DFT (r2SCAN) gives orthorhombic Co<sub>2</sub>PaSiC (Cmcm, no. 63) a plasma energy of 1.74 eV, a √⟨v_F²⟩ of 1.68 ×10⁵ m/s, an interconnect figure of merit ρλ of 30.0 ×10⁻¹⁶ Ω m², a ħω_p,min of 1.68 eV, a largest principal value of ω<sub>p</sub> of 1.85 eV and a ρλ product along the best axis of 28.4 ×10⁻¹⁶ Ω m².
DFT (r2SCAN) predicts that orthorhombic In<sub>5</sub>Ir<sub>3</sub>La<sub>2</sub> (Cmc2<sub>1</sub>, no. 36) has a plasma energy of 2.66 eV, a √⟨v_F²⟩ of 3.33 ×10⁵ m/s, an interconnect figure of merit ρλ of 25.0 ×10⁻¹⁶ Ω m², a ħω_p,min of 1.40 eV, a largest principal value of ω<sub>p</sub> of 3.94 eV and a ρλ product along the best axis of 12.3 ×10⁻¹⁶ Ω m².
DFT (r2SCAN) gives rhombohedral AlMn<sub>3</sub>Y<sub>2</sub> (R-3m, no. 166) a plasma energy of 1.82 eV, a √⟨v_F²⟩ of 1.82 ×10⁵ m/s, an interconnect figure of merit ρλ of 28.9 ×10⁻¹⁶ Ω m², a ħω_p,min of 1.52 eV, a largest principal value of ω<sub>p</sub> of 2.30 eV and a ρλ product along the best axis of 19.4 ×10⁻¹⁶ Ω m².
DFT (r2SCAN) predicts that hexagonal Al<sub>9</sub>NiLa (P6<sub>3</sub>/mmc, no. 194) has a plasma energy of 3.85 eV, a √⟨v_F²⟩ of 4.85 ×10⁵ m/s, an interconnect figure of merit ρλ of 17.6 ×10⁻¹⁶ Ω m², a ħω_p,min of 3.01 eV, a largest principal value of ω<sub>p</sub> of 4.20 eV and a ρλ product along the best axis of 15.5 ×10⁻¹⁶ Ω m².
DFT (r2SCAN) gives triclinic In<sub>2</sub>CuSeS<sub>3</sub> (P1, no. 1) a plasma energy of 1.59 eV, a √⟨v_F²⟩ of 2.20 ×10⁵ m/s, an interconnect figure of merit ρλ of 46.5 ×10⁻¹⁶ Ω m², a ħω_p,min of 1.43 eV, a largest principal value of ω<sub>p</sub> of 1.73 eV and a ρλ product along the best axis of 40.1 ×10⁻¹⁶ Ω m².
DFT (r2SCAN) gives BaAg3Ga2 (P6/mmm) a plasma energy of 5.08 eV, a √⟨v_F²⟩ of 5.79 ×10⁵ m/s, an interconnect figure of merit ρλ of 12.9 ×10⁻¹⁶ Ω m², a ħω_p,min of 4.16 eV, a largest principal value of ω<sub>p</sub> of 6.54 eV and a ρλ product along the best axis of 8.98 ×10⁻¹⁶ Ω m².
DFT (r2SCAN) gives hexagonal Co<sub>6</sub>Ge<sub>2</sub>P (P-62m, no. 189) a plasma energy of 2.35 eV, a √⟨v_F²⟩ of 2.84 ×10⁵ m/s, an interconnect figure of merit ρλ of 32.0 ×10⁻¹⁶ Ω m², a ħω_p,min of 1.78 eV, a largest principal value of ω<sub>p</sub> of 2.59 eV and a ρλ product along the best axis of 26.2 ×10⁻¹⁶ Ω m².
DFT (r2SCAN) predicts that orthorhombic SnGaAg<sub>4</sub> (Imma, no. 74) has a plasma energy of 5.38 eV, a √⟨v_F²⟩ of 8.34 ×10⁵ m/s, an interconnect figure of merit ρλ of 15.5 ×10⁻¹⁶ Ω m², a ħω_p,min of 4.46 eV, a largest principal value of ω<sub>p</sub> of 6.62 eV and a ρλ product along the best axis of 11.1 ×10⁻¹⁶ Ω m².
DFT (r2SCAN) predicts that rhombohedral Ni<sub>3</sub>Se<sub>8</sub> (R-3, no. 148) has a plasma energy of 2.38 eV, a √⟨v_F²⟩ of 3.27 ×10⁵ m/s, an interconnect figure of merit ρλ of 31.4 ×10⁻¹⁶ Ω m², a ħω_p,min of 2.26 eV, a largest principal value of ω<sub>p</sub> of 2.43 eV and a ρλ product along the best axis of 30.3 ×10⁻¹⁶ Ω m².
DFT (r2SCAN) gives orthorhombic ZnRh<sub>2</sub>Ti<sub>2</sub> (Immm, no. 71) a plasma energy of 4.02 eV, a √⟨v_F²⟩ of 3.64 ×10⁵ m/s, an interconnect figure of merit ρλ of 12.2 ×10⁻¹⁶ Ω m², a ħω_p,min of 3.38 eV, a largest principal value of ω<sub>p</sub> of 4.41 eV and a ρλ product along the best axis of 10.4 ×10⁻¹⁶ Ω m².
DFT (r2SCAN) gives cubic AlMnRu<sub>2</sub> (Fm-3m, no. 225) a plasma energy of 2.55 eV, a √⟨v_F²⟩ of 2.82 ×10⁵ m/s and an interconnect figure of merit ρλ of 22.8 ×10⁻¹⁶ Ω m².
DFT (r2SCAN) predicts that ZrPtAl2 (Cmcm) has a plasma energy of 4.04 eV, a √⟨v_F²⟩ of 5.65 ×10⁵ m/s, an interconnect figure of merit ρλ of 18.4 ×10⁻¹⁶ Ω m², a ħω_p,min of 3.79 eV, a largest principal value of ω<sub>p</sub> of 4.31 eV and a ρλ product along the best axis of 16.3 ×10⁻¹⁶ Ω m².
DFT (r2SCAN) gives orthorhombic W<sub>5</sub>Ta<sub>6</sub>Ti (Immm, no. 71) a plasma energy of 5.88 eV, a √⟨v_F²⟩ of 5.27 ×10⁵ m/s, an interconnect figure of merit ρλ of 8.12 ×10⁻¹⁶ Ω m², a ħω_p,min of 5.45 eV, a largest principal value of ω<sub>p</sub> of 6.61 eV and a ρλ product along the best axis of 6.30 ×10⁻¹⁶ Ω m².
DFT (r2SCAN) gives monoclinic CuRu<sub>2</sub>La<sub>2</sub> (C2/c, no. 15) a plasma energy of 2.28 eV, a √⟨v_F²⟩ of 2.65 ×10⁵ m/s, an interconnect figure of merit ρλ of 28.1 ×10⁻¹⁶ Ω m², a ħω_p,min of 1.46 eV, a largest principal value of ω<sub>p</sub> of 2.92 eV and a ρλ product along the best axis of 18.2 ×10⁻¹⁶ Ω m².
DFT (r2SCAN) predicts that tetragonal Al<sub>2</sub>GaY<sub>5</sub> (I4/mcm, no. 140) has a plasma energy of 1.90 eV, a √⟨v_F²⟩ of 2.35 ×10⁵ m/s, an interconnect figure of merit ρλ of 35.3 ×10⁻¹⁶ Ω m², a ħω_p,min of 1.39 eV, a largest principal value of ω<sub>p</sub> of 2.11 eV and a ρλ product along the best axis of 29.0 ×10⁻¹⁶ Ω m².
r2SCAN+rVV10 predicts that ZrNb2Te6 (C2/m) has a plasma energy of 1.34 eV, a √⟨v_F²⟩ of 2.77 ×10⁵ m/s, an interconnect figure of merit ρλ of 83.6 ×10⁻¹⁶ Ω m², a ħω_p,min of 0.80 eV, a largest principal value of ω<sub>p</sub> of 1.62 eV and a ρλ product along the best axis of 62.3 ×10⁻¹⁶ Ω m².
DFT (r2SCAN) gives Gd2Sc2Si2C (I4/mmm) a plasma energy of 1.20 eV, a √⟨v_F²⟩ of 4.06 ×10⁵ m/s, an interconnect figure of merit ρλ of 152 ×10⁻¹⁶ Ω m², a ħω_p,min of 1.01 eV, a largest principal value of ω<sub>p</sub> of 1.50 eV and a ρλ product along the best axis of 110 ×10⁻¹⁶ Ω m².
r2SCAN+rVV10 gives monoclinic Sc<sub>2</sub>Ag<sub>5</sub>Cl<sub>12</sub> (C2/m, no. 12) a plasma energy of 1.35 eV, a √⟨v_F²⟩ of 4.34 ×10⁵ m/s, an interconnect figure of merit ρλ of 117 ×10⁻¹⁶ Ω m², a ħω_p,min of 0.12 eV, a largest principal value of ω<sub>p</sub> of 2.32 eV and a ρλ product along the best axis of 39.5 ×10⁻¹⁶ Ω m².
DFT (r2SCAN) gives monoclinic Al<sub>3</sub>Ta<sub>4</sub>Sc<sub>2</sub>C<sub>3</sub> (C2/c, no. 15) a plasma energy of 2.35 eV, a √⟨v_F²⟩ of 2.35 ×10⁵ m/s, an interconnect figure of merit ρλ of 23.3 ×10⁻¹⁶ Ω m², a ħω_p,min of 2.20 eV, a largest principal value of ω<sub>p</sub> of 2.53 eV and a ρλ product along the best axis of 20.2 ×10⁻¹⁶ Ω m².
DFT (r2SCAN) predicts that monoclinic SnRh<sub>2</sub>Sr<sub>2</sub> (C2/c, no. 15) has a plasma energy of 2.46 eV, a √⟨v_F²⟩ of 3.48 ×10⁵ m/s, an interconnect figure of merit ρλ of 30.7 ×10⁻¹⁶ Ω m², a ħω_p,min of 1.70 eV, a largest principal value of ω<sub>p</sub> of 3.36 eV and a ρλ product along the best axis of 16.8 ×10⁻¹⁶ Ω m².
r2SCAN+U+rVV10 predicts that trigonal Mn<sub>2</sub>CaRbI<sub>8</sub> (P-3, no. 147) has a plasma energy of 0.82 eV, a √⟨v_F²⟩ of 1.31 ×10⁵ m/s, an interconnect figure of merit ρλ of 105 ×10⁻¹⁶ Ω m², a ħω_p,min of 0.65 eV, a largest principal value of ω<sub>p</sub> of 0.89 eV and a ρλ product along the best axis of 91.4 ×10⁻¹⁶ Ω m².
DFT (r2SCAN) predicts that orthorhombic SnGaSc (Cmcm, no. 63) has a plasma energy of 5.09 eV, a √⟨v_F²⟩ of 6.43 ×10⁵ m/s, an interconnect figure of merit ρλ of 13.3 ×10⁻¹⁶ Ω m², a ħω_p,min of 4.32 eV, a largest principal value of ω<sub>p</sub> of 6.33 eV and a ρλ product along the best axis of 9.27 ×10⁻¹⁶ Ω m².
r2SCAN+rVV10 predicts that tetragonal Bi<sub>2</sub>La<sub>2</sub>Ca (P4/mbm, no. 127) has a plasma energy of 1.37 eV, a √⟨v_F²⟩ of 2.94 ×10⁵ m/s, an interconnect figure of merit ρλ of 80.6 ×10⁻¹⁶ Ω m², a ħω_p,min of 1.15 eV, a largest principal value of ω<sub>p</sub> of 1.47 eV and a ρλ product along the best axis of 68.7 ×10⁻¹⁶ Ω m².
DFT (r2SCAN) predicts that tetragonal Al<sub>2</sub>Cu<sub>2</sub>PdNiHf<sub>2</sub> (P-4m2, no. 115) has a plasma energy of 3.87 eV, a √⟨v_F²⟩ of 4.84 ×10⁵ m/s, an interconnect figure of merit ρλ of 16.5 ×10⁻¹⁶ Ω m², a ħω_p,min of 3.80 eV, a largest principal value of ω<sub>p</sub> of 3.91 eV and a ρλ product along the best axis of 16.2 ×10⁻¹⁶ Ω m².